| compound | space group | system | functional | remark | result |
|---|---|---|---|---|---|
| cubic Cr4Cu3YO12 | Im-3 | - | r2SCAN+U | - | density 5.90 g/cm3; signed distance to the hull of all other phases (positive above) 7 meV per atom; DOS at the Fermi level 0.15 per eV per atom |
| tetragonal Co3MoTi4 | P4/mmm | - | r²SCAN | - | density 6.90 g/cm3 |
| tetragonal AlZnCu2Si3AsP8 | P-4 | - | r²SCAN | - | density 3.49 g/cm3; E_coh 3.85 eV per atom |
| orthorhombic Co4Hf3Ge2Si2 | Immm | - | r²SCAN | - | density 10.41 g/cm3; signed distance to the hull of all other phases (positive above) -12 meV per atom; E_coh 5.68 eV per atom; DOS at the Fermi level 0.40 per eV per atom |
| tetragonal Ca3O2 | P4/nmm | - | r²SCAN | - | density 2.55 g/cm3; signed distance to the hull of all other phases (positive above) 37 meV per atom; E_coh 4.92 eV per atom; DOS at the Fermi level 0.20 per eV per atom |
| tetragonal Ag5SeF4 | I4/m | - | r²SCAN | - | density 7.31 g/cm3 |
| rhombohedral Co12Mn5Y2 | R-3m | - | r²SCAN | - | density 7.52 g/cm3; signed distance to the hull of all other phases (positive above) 110 meV per atom; E_coh 4.32 eV per atom; DOS at the Fermi level 0.42 per eV per atom |
| tetragonal Pd3Ca5N5 | P4/mmm | - | r²SCAN | - | density 4.71 g/cm3; signed distance to the hull of all other phases (positive above) 72 meV per atom; E_coh 4.25 eV per atom; DOS at the Fermi level 0.36 per eV per atom |
| monoclinic Ir3Na3SeS5 | Cm | - | HSE06 | - | density 6.734 g/cm3; average nearest-neighbor distance ⟨dNN⟩ 2.502 angstrom; a 6.333 angstrom; unit-cell parameter b 10.97 angstrom; c-axis length 6.629 angstrom; conventional unit cell angle β 108.6 degrees |
| a-Y0.62Zr0.23La0.15O1.615 | - | - | r2SCAN+rVV10 | a learned potential made the glass | density 5.307 g/cm3; tensile modulus 116.659 GPa; average cation coordination 6.252; mean bond length 2.278 angstrom; per-atom formation energy -3.772 eV per atom |
| trigonal SnZn2Sb2Te | P3m1 | - | r2SCAN+rVV10 | - | density 5.70 g/cm3; signed distance to the hull of all other phases (positive above) 42 meV per atom; E_coh 2.68 eV per atom; DOS at the Fermi level 0.05 per eV per atom |
| orthorhombic MnNiGe | Pnma | - | r²SCAN | - | density 7.83 g/cm3; E_coh 4.24 eV per atom; DOS at the Fermi level 0.451 per eV per atom |
| monoclinic RbCsAs2H2 | Cm | - | HSE06 | - | density 3.547 g/cm3; average nearest-neighbor distance ⟨dNN⟩ 2.039 angstrom; Cs–neighbour distance averaged over the 3 closest atoms 3.071 angstrom; Rb–neighbour distance averaged over the 3 closest atoms 3.020 angstrom |
| orthorhombic Re5WSc2N12 | Amm2 | - | r²SCAN | - | density 10.01 g/cm3; E_coh 6.23 eV per atom; DOS at the Fermi level 0.09 per eV per atom |
| monoclinic VRh2Te6 | C2/m | - | r2SCAN+rVV10 | - | density 7.33 g/cm3 |
| tetragonal Sn2CdAs2 | P4/mmm | - | r2SCAN+rVV10 | - | density 6.68 g/cm3; signed distance to the hull of all other phases (positive above) 284 meV per atom; E_coh 2.74 eV per atom; DOS at the Fermi level 0.33 per eV per atom |
| rhombohedral SnSb3 | R-3m | - | r²SCAN | - | density 6.51 g/cm3; signed distance to the hull of all other phases (positive above) 18 meV per atom; E_coh 2.72 eV per atom; DOS at the Fermi level 0.27 per eV per atom |
| hexagonal GaW2HfC2 | P6_3/mmc | - | r²SCAN | - | density 13.81 g/cm3; signed distance to the hull of all other phases (positive above) 92 meV per atom; E_coh 7.08 eV per atom; DOS at the Fermi level 0.52 per eV per atom |
| rhombohedral Mg22ScNd6 | R3m | - | r²SCAN | - | density 3.19 g/cm3; signed distance to the hull of all other phases (positive above) 45 meV per atom; DOS at the Fermi level 0.68 per eV per atom |
| Bi4Se5S | C2/m | - | r2SCAN+rVV10 | - | density 7.06 g/cm3; signed distance to the hull of all other phases (positive above) 87 meV per atom; E_coh 3.03 eV per atom |
| tetragonal Ta4SeS | P4mm | - | rev-vdW-DF2 | - | density 12.92 g/cm3; signed distance to the hull of all other phases (positive above) 25 meV per atom; DOS at the Fermi level 0.60 per eV per atom |
| amorphous Y70Zr16Hf14 oxide | - | - | r2SCAN+rVV10 | a learned potential made the glass | density 5.933 g/cm3; tensile modulus 121.949 GPa; average cation coordination 6.417; mean bond length 2.248 angstrom; per-atom formation energy -3.800 eV per atom |
| Zn7Fe22O40 | Cm | - | r2SCAN+U | - | density 5.13 g/cm3; signed distance to the hull of all other phases (positive above) 35 meV per atom |
| orthorhombic Cu3Ni2Mg3Sc2Sb5 | Imm2 | - | r²SCAN | - | density 6.21 g/cm3; E_coh 3.70 eV per atom; DOS at the Fermi level 0.038 per eV per atom |
| orthorhombic Ga3CuMg2 | Pmm2 | - | r²SCAN | - | density 5.238 g/cm3; average nearest-neighbor distance ⟨dNN⟩ 2.578 angstrom; ⟨d⟩ from the Cu site to its 11 NNs 2.812 angstrom |
| orthorhombic ScYSe3 | Pnma | without spin polarization | r2SCAN+rVV10 | - | density 5.14 g/cm3; E_coh 5.41 eV per atom |
| rhombohedral V2KTe3 | R-3m | - | r2SCAN+rVV10 | - | density 5.29 g/cm3; signed distance to the hull of all other phases (positive above) 51 meV per atom; E_coh 3.74 eV per atom; DOS at the Fermi level 0.95 per eV per atom |
| a-Ti0.75Ge0.15Pb0.1O1.9 | - | - | r2SCAN+rVV10 | a learned potential made the glass | density 4.514 g/cm3; tensile modulus 93.697 GPa; average cation coordination 5.505; mean bond length 1.993 angstrom; per-atom formation energy -2.915 eV per atom |
| TaPtSi | P63mc | - | r²SCAN | - | density 14.53 g/cm3; average nearest-neighbor distance ⟨dNN⟩ 2.575 angstrom; a 4.250 angstrom; c-axis length 5.903 angstrom; ⟨d⟩ from the Ta site to its 14 NNs 2.880 angstrom |
| orthorhombic TaTiAlN4 | Cmc2_1 | - | r²SCAN | - | density 7.69 g/cm3; signed distance to the hull of all other phases (positive above) 136 meV per atom; E_coh 6.44 eV per atom; DOS at the Fermi level 0.01 per eV per atom |
| trigonal ZrSrTeO6 | P312 | - | r²SCAN | - | density 4.99 g/cm3; signed distance to the hull of all other phases (positive above) 25 meV per atom; E_coh 5.51 eV per atom |
| triclinic WIn2O3 | P-1 | - | r²SCAN | - | density 7.48 g/cm3; E_coh 5.06 eV per atom; DOS at the Fermi level 0.08 per eV per atom |